- Al4PN2Sb (No. 6): vdW-DF3-opt1 unit cell volume (Z = 1) 124.6 Å³